Simulation summary

Fr$_{2}$KAmF$_{6}$ (space group Fm-3m, no. 225) by r²SCAN -> electron DOS effective mass 16 m0, effective conduction band density of states (300 K) 1.6e+21 per cm³, ΔE to next CB (same spin) 1.60 eV, ΔE from CBM to opposite-spin CBM 1.76 eV, m*$_{DOS}$,h 33 m0, effective density of states in the valence band at 300 K 4.7e+21 per cm³
CsHgCl3 (space group P32) by r2SCAN+rVV10 -> C$_{15}$ -3.4 GPa
Y$_{3}$Mg$_{3}$PdAg$_{2}$ (space group P-62m, no. 189) by r²SCAN -> heat of formation -0.41 eV/atom
Cs$_{4}$Ce$_{3}$AgS$_{8}$ (space group R-3m, no. 166) by r2SCAN+rVV10 -> net spin moment 0.06 μB/atom